First-principles data

compound; functional; result
Y₃Ge₅(001)/BaZrO₃(100) stack; r²SCAN+rVV10; "shortest distance across 2.02 Å; interface dipole 1.42 eV"
Ni₃Sn₄(100)/TiO₂(112) (I4₁/amd) stack; r²SCAN+rVV10; shortest distance across 1.83 Å
ZrN(100)/LiI(100) stack, lattice match 2; r²SCAN+rVV10; "shortest distance across 3.17 Å; interface dipole 0.0883 eV"
Fm-3m ZrN(100) on P63/mmc InGaO3(10-12); r²SCAN+rVV10; "shortest distance across 2.04 Å; interface dipole -2.99 eV"
RuAl(110)/AlAs(110) stack; r²SCAN+rVV10; "shortest distance across 2.37 Å; interface dipole 0.290 eV"
Ti₅Al₂C₃(0001)/BAs(110) stack; r²SCAN+rVV10; "shortest distance across 2.21 Å; interface dipole -0.06 eV"
TaB₂(0001)/In₆WO₁₂(0001) stack; r²SCAN+rVV10; "shortest distance across 2.02 Å; interface dipole 0.34 eV"
Pt₂Si(101)/YF₃(101) stack; r²SCAN+rVV10; "shortest distance across 2.54 Å; interface dipole 0.29 eV"
Fm-3m Al(111) on Pm-3m Ca3PN(100), fit 4; r²SCAN+rVV10; "shortest distance across 1.83 Å; interface dipole 1.86 eV"
Fm-3m Al(111) on P63/mmc AuSn(0001); r²SCAN+rVV10; shortest distance across 2.48 Å
TaSe₃(001)/HfSe₂(0001) stack; r²SCAN+rVV10; "shortest distance across 3.37 Å; interface dipole 0.0456 eV"
LaSe(100)/Ba₅Nb₄O₁₅(0001) stack; r²SCAN+rVV10; "shortest distance across 2.25 Å; interface dipole 0.04 eV"
I41/amd YSi2(103) on P3121 GeO2(10-10); r²SCAN+rVV10; "shortest distance across 1.67 Å; interface dipole -0.94 eV"
YSe(100)/AlAs(100) stack; r²SCAN+rVV10; "shortest distance across 2.76 Å; interface dipole -1.50 eV"
Ti₃SiC₂(0001)/CaF₂(110) stack; r²SCAN+rVV10; shortest distance across 2.10 Å
V₂AlC(0001)/Bi₂GeTe₄(0001) stack; r²SCAN+rVV10; shortest distance across 2.59 Å